Formula	Symmetry	Method	Result
Ba3Rh2IrO9	R-3m	DFT (r2SCAN)	T$_{ord}$ (mean field) 57 K; θ$_{CW}$ 57 K; spin wave (SW) bandwidth W$_{SW}$ 190 meV
Bi$_{2}$CrPaO$_{6}$	No. 1	r²SCAN+U	T$_{ord}$ (mean field) 25 K; θ$_{CW}$ 20 K; spin wave (SW) bandwidth W$_{SW}$ 9.2 meV; spin-wave velocity along the fastest direction 1.5 km/s; lowest magnon propagation speed 0.12 km/s
V$_{5}$Zn$_{2}$	No. 139	DFT (r2SCAN)	T$_{ord}$ (mean field) 1140 K; spin-wave velocity along the fastest direction 120 km/s
Ca2RuO4	Cmce	DFT (r2SCAN)	T$_{ord}$ (mean field) 606 K; θ$_{CW}$ 606 K; spin wave (SW) bandwidth W$_{SW}$ 429 meV